Compound	Symmetry	Theory	Result
Mo₃WSi₈	C2/m	r²SCAN	unit cell volume (24 atoms) 321.4 Å³; volume per atom 13.39 Å³
PbSn₂P₂	P-4m2	vdW-DF-cx	unit cell volume (5 atoms) 122.9 Å³; volume per atom 24.58 Å³
TiHfCl₄	Pmmn	r2SCAN+rVV10	unit cell volume 239.8 Å³; number of formula units Z 2
CaSr₅GeO₈	Immm	vdW-DF3-opt2	unit cell volume 488.7 Å³; number of atoms in the cell 30
ScRbS₂O₈	P-3m1	LDA	unit cell volume (Z = 1) 178.1 Å³; volume per atom 14.84 Å³
In₅P₂Sb₃	I-4m2	PET-OMat-S+D3(BJ) (machine-learned potential)	unit cell volume 621.2 Å³; number of formula units Z 2
Ga2Al3P5	Cm	GGA-PBEsol	unit cell volume 406.5 Å³; number of atoms in the cell 20; volume per atom 20.33 Å³
HgZn3S3Se	P3m1	WC	unit cell volume 175.0 Å³; number of formula units Z 1
Cu2FeO4	Imma	r2SCAN+U	unit cell volume (56 atoms) 572.9 Å³
ZnPt₃Y₃	Cmcm	r²SCAN	unit cell volume (Z = 4) 593.3 Å³; volume per atom 21.19 Å³
InGeAs	Imm2	r2SCAN+rVV10	unit cell volume (12 atoms) 315.7 Å³; volume per atom 26.31 Å³
MnAgF₅	C2/c	r²SCAN	unit cell volume 388.4 Å³; number of formula units Z 4
Ac₅As₂O₁₀Cl	C2/m	r²SCAN	unit cell volume 661.7 Å³; number of atoms in the cell 36; volume per atom 18.38 Å³
In₃MgCo	Pm-3m	PET-OMat-S (machine-learned potential)	unit cell volume 123.8 Å³; number of formula units Z 1
ScNbO₄ (scandium orthoniobate)	Cmc2₁	HSE	unit cell volume (24 atoms) 303.3 Å³; volume per atom 12.64 Å³
Hf₄BTe₅	C2/m	r2SCAN+rVV10	unit cell volume (20 atoms) 496.8 Å³
SrIn	Cmcm	r2SCAN+D3(BJ)-ATM	unit cell volume 276.7 Å³; number of atoms in the cell 8
GaSe (gallium monoselenide)	I4/mmm	GGA-PBEsol	unit cell volume 159.3 Å³; number of formula units Z 4
GaZnKF₆	Imma	r²SCAN	unit cell volume (36 atoms) 531.4 Å³
CuCo₄Nb₃	I4/mmm	r²SCAN	unit cell volume (Z = 2) 207.7 Å³; volume per atom 12.98 Å³
Cs3RbPb2Ge2	I-42d	r2SCAN+rVV10	unit cell volume 2634 Å³; number of formula units Z 8; volume per atom 41.15 Å³
TlNO₂ (thallous nitrite)	Amm2	r2SCAN+rVV10	unit cell volume (Z = 2) 129.1 Å³
GdSbBr6	R3	r2SCAN+rVV10	unit cell volume (hexagonal axes) 823.0 Å³; number of atoms in the cell 24; volume per atom 34.29 Å³
Y2Ni5Cu5	Pmmm	r²SCAN	unit cell volume (Z = 1) 165.4 Å³
Nb₄BPSe₂	P-3m1	GGA-PBE	unit cell volume (Z = 1) 132.3 Å³
AgSrBaP	F-43m	r²SCAN	unit cell volume (16 atoms) 465.8 Å³; volume per atom 29.11 Å³
GaY	Cmcm	PBE+D3	unit cell volume 186.3 Å³; number of atoms in the cell 8
BiBa₂AsO₂Te₃	Cm	MACE-MPA-0 (machine-learned potential)	unit cell volume 548.4 Å³; number of atoms in the cell 18
Pb2SnF6	Cmcm	GGA-PBE	unit cell volume (Z = 4) 679.7 Å³
SnPtLi	F-43m	SevenNet-l3i5 (machine-learned potential)	unit cell volume 238.9 Å³; number of atoms in the cell 12; volume per atom 19.91 Å³
ZnMgO₂	P4/mmm	GGA-PBEsol	unit cell volume (4 atoms) 38.18 Å³
GeZrO₃	Pm-3m	rev-vdW-DF2+U	unit cell volume (5 atoms) 69.70 Å³